First-principles data

| compound | space group | theory | result |
|---|---|---|---|
| Ni3Co4Ga | P4/mmm | GGA-PBEsol | unit-cell volume (Z = 1) 85.72 Å³ |
| rutile-type zinc difluoride | - | HSEsol | unit-cell volume (Z = 2) 67.98 Å³ |